Simulation summary

r²SCAN gives Ni3Sn2 with Zn on 1 of 12 Ni sites a volume change on forming from the elements of -13.8 %, a heat of formation of -0.250 eV/atom and an energy above competing phases of 0.018 eV/atom.